First-principles data

Formula  Symmetry  observed  Functional  Phonon contribution to the entropy (T = 50 K) [J/(mol K)]  Phonon contribution to the entropy (T = 100 K) [J/(mol K)]  Phonon contribution to the entropy (T = 200 K) [J/(mol K)]  Phonon contribution to the entropy (T = 298 K) [J/(mol K)]  Phonon contribution to the entropy (T = 600 K) [J/(mol K)]  Phonon contribution to the entropy (T = 1000 K) [J/(mol K)]
Mg$_2$Al$_2$Se$_3$S$_2$  P$\bar{3}$m1, no. 164  -  r2SCAN+rVV10  21.6  77.4  180.0  255.6  403.2  515.7
CoNb$_2$O$_6$ (cobalt niobate)  Pbcn, no. 60  -  r2SCAN+U  7.2  34.2  102.6  162.9  296.1  405.0
Ba$_3$In$_2$As$_4$  C2/m, no. 12  -  r2SCAN+rVV10  70.2  173.7  311.4  396.9  551.7  666.0
PbCl2-type thorium disulfide (ThS2)  -  standard entropy = 96.2 J/(mol K) (orthorhombic, 298 K)  r2SCAN meta-GGA  12.0  33.6  71.1  97.5  147.6  185.4
Ca$_5$MgSe$_6$  C2/m, no. 12  -  r2SCAN+rVV10  36  137  302  413  616  768
Cd$_7$ZnTe$_8$  F$\bar{4}$3m, no. 216  -  r2SCAN+rVV10  163  350  597  750  1026  1227
TlSr2NbO6  P21/c  -  r2SCAN meta-GGA  22  73  171  248  406  529
SrAuF6  P-1  -  r2SCAN meta-GGA  24.8  72.0  156.8  221.6  349.6  448.8
CuCoSnS$_4$  Imma, no. 74  -  r2SCAN meta-GGA  13.3  49.7  126.0  184.1  298.9  386.4
In$_2$TeO$_6$ (indium tellurate)  P321, no. 150  -  r2SCAN meta-GGA  9.9  40.5  108.0  167.4  300.6  408.6
MgHgTe$_2$  R3m, no. 160  -  r2SCAN+rVV10  45.2  88.4  146.8  184.4  252.8  303.2
V$_2$B$_3$  Cmcm, no. 63  -  r2SCAN meta-GGA  0.5  5.5  27.5  53.0  119.0  177.5